DFT results

crystal; space group; functional; result
zinc gallium telluride; P4̄2m, #111; AM05; unit cell volume (7 atoms) 210.0 Å³
AlB₅P₅As; Pm, #6; r2SCAN; unit cell volume (12 atoms) 160.4 Å³
zinc diphosphide; R3m, #160; r2SCAN; unit cell volume (hexagonal axes, 9 atoms) 142.8 Å³
stishovite (silica); P4₂/mnm, #136; PET-MAD-S 1.6 (machine-learned potential); "unit cell volume 46.75 Å³; number of atoms in the cell 6; volume per atom 7.792 Å³"
Ca4Nb2O9; P21/c; r2SCAN; "unit cell volume 766.8 Å³; number of atoms in the cell 60"
Ni₂Pd₅Au₂; P1̄, #2; r2SCAN; "unit cell volume 132.9 Å³; number of atoms in the cell 9"
Ba2ErTaO6; Fm-3m; LDA+U; "unit cell volume 576.5 Å³; number of atoms in the cell 40"
sodium silicide; P3m1, #156; rev-vdW-DF2; unit cell volume (4 atoms) 103.2 Å³